DFT results

1. SrBaNa3N (P3m1): phonons alone in r²SCAN, at 300 K electronic mean free path ℓ at room temperature calculated with r²SCAN 22.1 nm
2. Sc2ON (R-3m): phonons alone in r²SCAN, at 300 K electronic mean free path ℓ at room temperature calculated with r²SCAN 10.4 nm